Simulation summary

r2SCAN meta-GGA gives HfPd4Au5 in P-1 a unit cell volume (10 atoms) of 166.1 Å³. r²SCAN+rVV10 gives hexagonal I1 Pt2 Ra2 in P63/mmc, no. 194 a unit cell volume (Z = 2) of 350.8 Å³.